According to r2SCAN+rVV10, AuRbSe2 (P4/mbm) has an elastic constant C11 of 34.8 GPa, an elastic constant C12 of 16.5 GPa, an elastic constant C13 of 15.9 GPa, an elastic constant C33 of 99.3 GPa, an elastic constant C44 of 13.0 GPa and an elastic constant C66 of 10.1 GPa.